Computed values

Task: estimate the PET-OMAD-S (machine-learned potential) result for Ag2 Sn1 in R3̄m, rhombohedral.
Answer: unit cell volume (hexagonal axes, Z = 3) 175.4 Å³

Task: estimate the DFT (r2SCAN) result for Hf2 N1 Sn2 Y2 in I4/mmm, tetragonal.
Answer: unit cell volume 309.0 Å³ and number of atoms in the cell 14

Task: estimate the DFT-PBEsol result for Al2 Ni1 Ta1 in I4/mmm, tetragonal.
Answer: unit cell volume 115.8 Å³ and number of formula units Z 2

Task: estimate the r2SCAN+D4 result for HAsO₃ (metaarsenic acid) in C2/c, monoclinic.
Answer: unit cell volume 374.0 Å³ and number of atoms in the cell 40

Task: estimate the r2SCAN+U result for K3 Ni2 O6 Sb1 in P6₃/mcm, hexagonal.
Answer: unit cell volume (Z = 2) 306.2 Å³

Task: estimate the MS0 result for MoSe3 in P6322.
Answer: unit cell volume 186.2 Å³ and number of formula units Z 2

Q: What does DFT-PBE give for Lu1 Os2 in Fd3̄m, cubic?
A: The unit cell volume (Z = 8) is 422.9 Å³.

Q: What does DFT (r2SCAN) give for Au1 S2 Sb1 in P1̄, triclinic?
A: The unit cell volume (Z = 2) is 221.2 Å³.

Q: What does DFT-PBEsol give for Au6 In2 Sb1 Sn1 in Pmm2, orthorhombic?
A: The unit cell volume (Z = 1) is 215.0 Å³ and the volume per atom is 21.50 Å³.

Q: What does MACE-MPA-0 (machine-learned potential) give for In2 Mg6 Rh1 in P6̄2m, hexagonal?
A: The unit cell volume is 190.7 Å³ and the number of formula units Z is 1.

Task: estimate the rMS-RPBEl result for In1 N1 Zn2 in P6₃/mmc, hexagonal.
Answer: unit cell volume 124.2 Å³, number of atoms in the cell 8 and volume per atom 15.52 Å³

Q: What does DFT (r2SCAN) give for orthorhombic sodium tetrafluoroborate?
A: The unit cell volume is 277.0 Å³ and the number of atoms in the cell is 24.